Task: estimate the r²SCAN+SOC result for electrons in PbBrCl (space group Pnma).
Answer: Seebeck coefficient at 600 K (doping 1e+18 per cm³) -740 μV/K, Seebeck coefficient at 600 K (doping 1e+19 per cm³) -541 μV/K, Seebeck coefficient at 600 K (doping 1e+20 per cm³) -344 μV/K and Seebeck coefficient at 600 K (doping 1e+21 per cm³) -158 μV/K

Task: estimate the r²SCAN+SOC result for n-type carriers in cubic NiSi64 (space group P-43m, no. 215) (remark: The undoped crystal's own electrons and holes change the coefficient by 10 μV/K or more up to 10¹⁸ per cm³ at 600 K and up to 10¹⁹ at 900 K, and the second set's often at heavier doping and lower temperature too. Those values hang on the gap, and on giving electrons and holes the same relaxation time. HSE06 gives these bands a gap of 0.98 eV).
Answer: Seebeck coefficient at 600 K (doping 1e+18 per cm³) -403 μV/K, Seebeck coefficient at 600 K (doping 1e+19 per cm³) -328 μV/K, Seebeck coefficient at 600 K (doping 1e+20 per cm³) -168 μV/K and Seebeck coefficient at 600 K (doping 1e+21 per cm³) -70 μV/K

Q: What does r²SCAN+SOC give for n-type carriers in orthorhombic ZrNiGe (space group Pnma, no. 62) (remark: The undoped crystal's own electrons and holes change the coefficient by 10 μV/K or more up to 10²¹ per cm³ at 300 K, up to 10²¹ at 600 K and up to 10²¹ at 900 K, and the second set's often at heavier doping and lower temperature too. Those values hang on the overlap, and on giving electrons and holes the same relaxation time. HSE06 gives these bands no gap)?
A: The Seebeck coefficient at 600 K (doping 1e+18 per cm³) is -53 μV/K, the Seebeck coefficient at 600 K (doping 1e+19 per cm³) is -54 μV/K, the Seebeck coefficient at 600 K (doping 1e+20 per cm³) is -59 μV/K and the Seebeck coefficient at 600 K (doping 1e+21 per cm³) is -81 μV/K.

Q: What does HSE06+SOC give for free holes in rhombohedral Bi2Se2S (space group R3m, no. 160)?
A: The Seebeck coefficient at 600 K (doping 1e+18 per cm³) is 227 μV/K, the Seebeck coefficient at 600 K (doping 1e+19 per cm³) is 418 μV/K, the Seebeck coefficient at 600 K (doping 1e+20 per cm³) is 255 μV/K and the Seebeck coefficient at 600 K (doping 1e+21 per cm³) is 110 μV/K.

Q: What does HSE06+SOC give for electrons in Cd2OTe (space group I-42d)?
A: The Seebeck coefficient at 600 K (doping 1e+18 per cm³) is -252 μV/K and the Seebeck coefficient at 600 K (doping 1e+19 per cm³) is -115 μV/K.

Q: What does r²SCAN+SOC give for n-type carriers in rhombohedral BaC2O2N2 (space group R-3c, no. 167)?
A: The Seebeck coefficient at 600 K (doping 1e+18 per cm³) is -738 μV/K, the Seebeck coefficient at 600 K (doping 1e+19 per cm³) is -540 μV/K, the Seebeck coefficient at 600 K (doping 1e+20 per cm³) is -342 μV/K and the Seebeck coefficient at 600 K (doping 1e+21 per cm³) is -154 μV/K.

Task: estimate the HSE06+SOC result for free holes in monoclinic Sr3Al2P4 (space group C2/c, no. 15).
Answer: Seebeck coefficient at 600 K (doping 1e+18 per cm³) 525 μV/K, Seebeck coefficient at 600 K (doping 1e+19 per cm³) 330 μV/K, Seebeck coefficient at 600 K (doping 1e+20 per cm³) 152 μV/K and Seebeck coefficient at 600 K (doping 1e+21 per cm³) 40 μV/K

Q: What does r²SCAN+SOC give for n-type carriers in trigonal ordered Ba1.5Sr0.5SnO3 (space group P-3m1, no. 164)?
A: The Seebeck coefficient at 600 K (doping 1e+18 per cm³) is -609 μV/K, the Seebeck coefficient at 600 K (doping 1e+19 per cm³) is -412 μV/K, the Seebeck coefficient at 600 K (doping 1e+20 per cm³) is -226 μV/K and the Seebeck coefficient at 600 K (doping 1e+21 per cm³) is -109 μV/K.

Q: What does HSE06+SOC give for electrons in Bi2ZnTiO6 (space group Cm)?
A: The Seebeck coefficient at 600 K (doping 1e+18 per cm³) is -490 μV/K, the Seebeck coefficient at 600 K (doping 1e+19 per cm³) is -294 μV/K and the Seebeck coefficient at 600 K (doping 1e+20 per cm³) is -123 μV/K.

Task: estimate the r²SCAN+SOC result for holes in Fe2TiSi (space group Fm-3m) (remark: The undoped crystal's own electrons and holes change the coefficient by 10 μV/K or more up to 10¹⁸ per cm³ at 600 K and up to 10¹⁹ at 900 K, and the second set's often at heavier doping and lower temperature too. Those values hang on the gap, and on giving electrons and holes the same relaxation time).
Answer: Seebeck coefficient at 600 K (doping 1e+18 per cm³) 590 μV/K, Seebeck coefficient at 600 K (doping 1e+19 per cm³) 424 μV/K, Seebeck coefficient at 600 K (doping 1e+20 per cm³) 237 μV/K and Seebeck coefficient at 600 K (doping 1e+21 per cm³) 113 μV/K

Q: What does r²SCAN+SOC give for electrons in AuAlSe2 (space group P42/m)?
A: The Seebeck coefficient at 600 K (doping 1e+18 per cm³) is -667 μV/K, the Seebeck coefficient at 600 K (doping 1e+19 per cm³) is -469 μV/K, the Seebeck coefficient at 600 K (doping 1e+20 per cm³) is -276 μV/K and the Seebeck coefficient at 600 K (doping 1e+21 per cm³) is -111 μV/K.

Task: estimate the r²SCAN+SOC result for free holes in trigonal SrCa2N2 (space group P-3m1, no. 164).
Answer: Seebeck coefficient at 600 K (doping 1e+18 per cm³) 764 μV/K, Seebeck coefficient at 600 K (doping 1e+19 per cm³) 566 μV/K, Seebeck coefficient at 600 K (doping 1e+20 per cm³) 369 μV/K and Seebeck coefficient at 600 K (doping 1e+21 per cm³) 183 μV/K